Ca2Ga6Zn (C2/m, no. 12) by r2SCAN -> mean Bader charge (Ca) 1.34 e, mean Bader charge (Zn) -0.16 e, mean Bader charge (Ga) -0.42 e
SrMgIrGe2 (I-4m2) by r2SCAN -> interband ε2 (0.5 eV) 50, interband ε2 (0.75 eV) 37, interband ε2 (1 eV) 22, interband ε2 (1.25 eV) 13, interband ε2 (1.5 eV) 11, interband ε2 (2 eV) 12
H4SY2 (R-3m, no. 166) by PBEsol -> elastic Debye temperature 564.7 K
AsBiSe2Te (R3m, no. 160) by r2SCAN+SOC (remark: The undoped crystal's own electrons and holes change the coefficient by 10 μV/K or more up to 10¹⁸ per cm³ at 300 K, up to 10¹⁹ at 600 K and up to 10²⁰ at 900 K, and the second set's often at heavier doping and lower temperature too. Those values, of which some even have their sign reversed, hang on the gap, and on giving electrons and holes the same relaxation time. r2SCAN usually makes a gap too narrow. HSE06 gives these bands a gap of 0.24 eV) -> undoped Seebeck coefficient (a, 300 K) -154 μV/K, undoped Seebeck coefficient (a, 600 K) -87 μV/K, undoped Seebeck coefficient (a, 900 K) -68 μV/K, undoped Seebeck coefficient (c, 300 K) 83 μV/K, undoped Seebeck coefficient (c, 600 K) 168 μV/K, undoped Seebeck coefficient (c, 900 K) 167 μV/K
MnPd2Pt5 (I4/mmm, no. 139) by r2SCAN+SOC -> magnetic anisotropy constant 3.08 MJ/m³, magnetic anisotropy energy 2.3 meV per magnetic atom, magnetic anisotropy field 15 T, magnetic hardness parameter 3.75, bound on the energy product 55 kJ/m³, spin magnetisation 0.52 T
CoCuInZr (F-43m, no. 216) by r2SCAN -> interband ε2 (3 eV) 14, interband ε2 (5 eV) 11
H2LiNaS2 (Pm, no. 6) by r2SCAN -> mean distance from the Li site to its 3 nearest neighbours 2.450 Å
Zr4MoIn3 (P4/mmm), neutral Zr-on-Mo antisite, 32-atom cell, from the pure elements by LDA (remark: doubtful: it includes the strain energy of another functional's geometry) -> formation energy 0.33 eV
Al16La2Pt9 (Immm, no. 71) by r2SCAN -> formation energy -1.08 eV/atom
P2S6Zn2 (C2/m, no. 12), Cl(S), site 8j at 0.25 0.33 0.25, in the growth that favours it most by r2SCAN+rVV10 with HSE06 band edges -> formation energy with Fermi level at valence band top (charge +1) -0.41 eV, formation energy with Fermi level at valence band top (charge 0) 1.46 eV, formation energy with Fermi level at valence band top (charge -1) 2.92 eV
MoRuV6 (Amm2, no. 38) by HSE06 -> calculated band gap 0.00 eV
FeAl (Cm) by r2SCAN -> plasma frequency 2.42 eV, rms Fermi velocity 2.85 ×10⁵ m/s, resistivity times mean free path 25.8 ×10⁻¹⁶ Ω m², lowest plasma frequency 1.56 eV, highest plasma frequency 3.23 eV, resistivity times mean free path along best axis 15.4 ×10⁻¹⁶ Ω m²